Calculated properties

With HSE06, we obtain for L12 MnNi3 a conventional cell volume of 46.30 Å³ and a number of formula units Z of 1.
With r2SCAN+SOC, we obtain for hexagonal WC a conventional cell volume of 20.81 Å³ and a number of atoms in the cell of 2.